Calculated properties

Task: estimate the DFT (r2SCAN) result for Li2Cu3(SeO3)2(SeO4)2 in C2/c (at 300 K).
Answer: third-order force as a percentage of the second-order force for classical thermal displacements 17, four-phonon percentage of the total scattering rate of heat-carrying phonons 11 and coherences' conductivity κ_C as a percentage of total lattice thermal conductivity 17

Task: estimate the r2SCAN+rVV10 result for BiCrS3 in P21/m.
Answer: electron m* at 4° relative to the a axis 0.62 m0, m_e*[010] 1.1 m0 and electron effective mass at 4° from the normal to the ab plane 2.5 m0